Simulation summary

cubic perovskite PbTiO3; PBE; volume of the unit cell 62.51 Å³; number of formula units Z 1; volume per atom 12.50 Å³
orthorhombic Ta2NbRh in #40; r2SCAN; volume of the conventional unit cell 271.8 Å³; number of formula units Z 4